Simulation summary

formula & symmetry & theory & result \\
\hline
barium magnesium carbonate & R-3c & r2SCAN meta-GGA & elastic stiffness constant C11 189 GPa; elastic stiffness constant C12 71.9 GPa; elastic stiffness constant C13 45.8 GPa; elastic stiffness constant C33 70.5 GPa; elastic stiffness constant C44 13.1 GPa; elastic stiffness constant C14 -5.2 GPa \\
ordered Ta0.5Nb0.5Pd & Pmmm & r2SCAN meta-GGA & Vzz at the Ta nucleus -1.19 ×10²¹ V/m²; tantalum electric field gradient (EFG) asymmetry parameter 0.21; modulus of the tantalum nuclear quadrupole coupling e²Qq/h 91.5 MHz; highest nuclear quadrupole resonance frequency of tantalum 19.5 MHz; Vzz at the Nb nucleus 0.79 ×10²¹ V/m²; niobium electric field gradient (EFG) asymmetry parameter 0.70 \\